- YMnC₂ (space group No. 38): r²SCAN volume magnetization μ0M 0.57 T, Fermi-level spin polarization -23 %
- C12H7LaN2O7 (space group Cc): r2SCAN+rVV10 energy above the convex hull 187 meV/atom, E_coh per atom 5.66 eV/atom, density ρ 2.42 g/cm^3
- Y₈GaTe₄Se₃ (space group No. 166): r2SCAN+rVV10 Y 4d orbital occupancy per atom 2.1, normalized first moment of the occupied Y 4d projected density of states about EF -3.25 eV, Ga 4s orbital occupancy per atom 1.2, normalized first moment of the occupied Ga 4s projected density of states about EF -6.38 eV, Ga 4p orbital occupancy per atom 2.6, normalized first moment of the occupied Ga 4p projected density of states about EF -1.48 eV
- Ba₂N₂I (space group No. 15): r2SCAN+SOC density of states within about 0.2 eV of the Fermi energy 0.452 states/eV per atom